{"formula": "AgMg2InS4", "sg": "Cm", "xc": "ensemble Monte Carlo (on r²SCAN's valleys corrected by HSE06)", "mean velocity of electrons over their first 50 nm at 100 kV/cm [10⁷ cm/s]": 1.82, "drift velocity of electrons at 100 kV/cm [10⁷ cm/s]": 1.82}
{"formula": "AgHgZnInSeS3", "sg": "P1", "case": "bands: hse06, direction: fastest, kelvin: 300, field: 100, length: 50", "xc": "ensemble Monte Carlo (on r²SCAN's valleys corrected by HSE06)", "mean velocity of electrons over their first 50 nm at 100 kV/cm [10⁷ cm/s]": 3.24, "electron mobility along the field by Monte Carlo [cm²/(V s)]": 740}
{"formula": "YSbSe3", "sg": "P21/m", "xc": "ensemble Monte Carlo (on r²SCAN's valleys corrected by HSE06)", "mean velocity of electrons over their first 50 nm at 100 kV/cm [10⁷ cm/s]": 0.85, "drift velocity of electrons at 100 kV/cm [10⁷ cm/s]": 0.86}